r2SCAN+U predicts that tetragonal Mn₂CeRaO₅ (P4/mmm) has an O 2p electron count per atom (filled states) of 5.1 and a normalized first moment of the occupied O 2p projected density of states about EF of -4.09 eV. r²SCAN gives orthorhombic Bi₂Se₃ (-1.5% [010] uniaxial strain) a maximum first-shell bond length around selenium of 3.204 Å and a mean lateral strain ε_lat of 0.610 %. LDA predicts that A15 Ta3Au (Pm-3n) (-3% biaxial strain in the (111) plane) has an electronic DOS in a window of about ±0.2 eV centered on the Fermi energy of 1.299 states/eV per atom. HSE06 predicts that a zinc antisite on the selenium site in cubic Be₃ZnSe₄ (P4̄3m) has a transition level ε(-/2-) measured from the VBM of 3.50 eV and a transition level ε(-/2-) measured down from the CBM of 0.06 eV. HSE06 gives Ca6ZrS8 (Fm-3m) a computed lowest direct bandgap of 3.075 eV. WC gives double perovskite YBa₂SbO₆ (Fm3̄m) a mean atomic volume of 15 Å^3/atom. r²SCAN predicts that In2HfF11 (Ibam) has a ⟨V_Bader⟩(In) of 10.8 Å3, a ⟨V_Bader⟩(Hf) of 9.3 Å3 and a ⟨V_Bader⟩(F) of 13.9 Å3. r2SCAN+U predicts that CuHg(SeO3)2 (P21/c) has a ⟨V_Bader⟩(Cu) of 10.9 Å3, a ⟨V_Bader⟩(Hg) of 19.2 Å3, a ⟨V_Bader⟩(Se) of 16.0 Å3 and a ⟨V_Bader⟩(O) of 14.3 Å3. r2SCAN+U shifted to the HSE06 gap gives tetragonal AlCoMg₃₀O₃₂ (P4/mmm) a computed absorption onset energy minus bandgap of 3.28 eV, a direct optical absorption onset E_onset at 10 μm⁻¹ of 6.37 eV, a direct-transition absorption coefficient α(589 nm) of 0.00 per μm and an ideal solar cell efficiency η (thickness L = 0.5 μm, direct absorption) of 0.0 %. r2SCAN+rVV10 gives monoclinic La₆SiSe₂S₃ (C2/m) an orbital-resolved DOS at EF for La 5d (eV⁻¹ per La atom) of 0.55, an orbital-resolved DOS at EF for La 4f (eV⁻¹ per La atom) of 0.12, an orbital-resolved DOS at EF for Si 3p (eV⁻¹ per Si atom) of 0.15, an orbital-resolved DOS at EF for Se 4p (eV⁻¹ per Se atom) of 0.053 and an orbital-resolved DOS at EF for S 3p (eV⁻¹ per S atom) of 0.043. r²SCAN predicts that rhombohedral NaZnC₂O₆ (R3̄) has a mean atomic volume of 11 Å^3/atom. r²SCAN predicts that V2IrPd3 (Pmm2) has an E_form of -0.3 eV atom⁻¹. r2SCAN+U gives orthorhombic IrNiO₄ (Cmmm) a maximum spin moment within an atomic sphere of 1.60 Bohr magnetons. r2SCAN+U predicts that monoclinic MoScAc₂O₆ (P2₁/c) has a mean atomic volume of 14 Å^3/atom. r²SCAN gives Ca2ScSbO6 (P21/c) a Frohlich constant for electrons of 2.48, a binding energy of the electron polaron of 184 meV, a polaron effective mass m*p (electron) of 1.3 m0 and an average ħω_LO of 72 meV. r²SCAN gives tetragonal AlPtLaSi₂ (I4mm) a shear modulus of 55.3 GPa, an elastic modulus of 143 GPa, a Poisson ratio of 0.29, a crystal density of 7.27 g/cm3, a bulk modulus of elasticity of 114 GPa and a universal anisotropy factor AU of 0.21.